Computed values

- L12 PtNi3 (Pm-3m): WC net magnetic moment 2.40 μB/formula unit
- BaZnO (Cmcm): DFT-r2SCAN net magnetic moment 0.00 μB/formula unit
- D022 VPt3: RPBE (remark: in its own antiferromagnetic order) net magnetic moment 0.00 μB/formula unit
- Ac2NpO5 (C2/c): r2SCAN+U net magnetic moment 3.00 μB/formula unit
- Ba2Co3O7 (P-421m): r2SCAN+U (remark: the magnetic order is undecided) net magnetic moment 0.00 μB/formula unit
- Rb2Pd3S4 (Fddd): r2SCAN+rVV10 net magnetic moment 0.00 μB/formula unit
- TaFe4Al (F-43m): DFT-r2SCAN net magnetic moment 7.66 μB/formula unit
- Sr2InRuO6 (P21/c): DFT-r2SCAN net magnetic moment 0.00 μB/formula unit
- WCo5 (Pm): DFT-r2SCAN (remark: another spin order may be lower) net magnetic moment 7.48 μB/formula unit
- Zn3S2Cl2 (C2): DFT-r2SCAN net magnetic moment 0.00 μB/formula unit
- TlV3O8 (Cmcm): DFT-r2SCAN net magnetic moment 0.00 μB/formula unit
- Gd2BiO2 (I4/mmm): DFT-PBE (remark: other calculations of this phase find no net moment) net magnetic moment 13.96 μB/formula unit
- ZnFe2CrO6 (R3): r2SCAN+U net magnetic moment 8.0 μB/formula unit
- Ti5Rh6Ga (Immm): DFT-r2SCAN net magnetic moment 0.00 μB/formula unit
- K2Zn2AlAs3 (P3m1): DFT-r2SCAN net magnetic moment 0.00 μB/formula unit
- NaRhF6 (R-3): AM05 (remark: other calculations of this phase find no net moment) net magnetic moment 2.00 μB/formula unit
- La2C2S (C2/c): DFT-r2SCAN net magnetic moment 0.00 μB/formula unit
- YScTi2O6 (P-3m1): DFT-PBEsol (remark: another spin order may be lower) net magnetic moment 1.11 μB/formula unit
- L12-ordered PtFe3: DFT-PBEsol net magnetic moment 8.32 μB/formula unit
- Li2WO4 (Fd-3m): DFT-PBE net magnetic moment 0.00 μB/formula unit
- CoNi3GaGe3 (Pm): DFT-r2SCAN (remark: the magnetic order is undecided) net magnetic moment 0.00 μB/formula unit
- Zr2Co2In (P4/mbm): revTPSS net magnetic moment 0.00 μB/formula unit
- Ra4US6 (R-3c): r2SCAN+rVV10 net magnetic moment 2.00 μB/formula unit
- Er7Ir2Se2 (Imm2): DFT-r2SCAN (remark: 4f moments left out) net magnetic moment 0.00 μB/formula unit
- Hf5Pt (P4/mmm): r2SCAN+rVV10 net magnetic moment 0.00 μB/formula unit
- MnNb2Te6 (C2/m): r2SCAN+rVV10 net magnetic moment 0.00 μB/formula unit
- Sr2Al(CO3)F5 (P21/c): DFT-HSE06 net magnetic moment 0.00 μB/formula unit
- inverse perovskite Ba3PbO (Pm-3m): DFT-PBE net magnetic moment 0.00 μB/formula unit
- Cs2TiSe3 (Cmcm): r2SCAN+rVV10 net magnetic moment 0.00 μB/formula unit
- ZrNb2ON4 (Cmc21): SCAN net magnetic moment 0.00 μB/formula unit
- Cr2PdTe6 (P-31m): MS-B86bl (remark: other calculations of this phase find no net moment) net magnetic moment 5.34 μB/formula unit
- La6NiAl4SiO18 (I4/mmm): DFT-HSE06 net magnetic moment 0.00 μB/formula unit